Compound & Symmetry & Functional & Result \\
\hline
Hf2 Pt3 Rh3 & Pmmm, No. 47 & r²SCAN & elastic tensor component C44 157 GPa; elastic tensor component C55 157 GPa; elastic tensor component C66 156 GPa \\
B1 K1 O8 P2 Zn1 & C2/c, No. 15 & r²SCAN & elastic tensor component C44 28.6 GPa; elastic tensor component C55 21.6 GPa; elastic tensor component C66 13.3 GPa; elastic tensor component C15 4.4 GPa; elastic tensor component C25 -11.5 GPa; elastic tensor component C35 1.5 GPa \\
CaAuScTe3 & P21/m & r2SCAN+rVV10 & elastic tensor component C11 64.1 GPa; elastic tensor component C12 25.4 GPa; elastic tensor component C13 35.2 GPa; elastic tensor component C22 94.3 GPa; elastic tensor component C23 33.1 GPa; elastic tensor component C33 69.8 GPa \\
Ba2Cu(OH)6 & P21/c & r²SCAN & elastic tensor component C46 1.6 GPa \\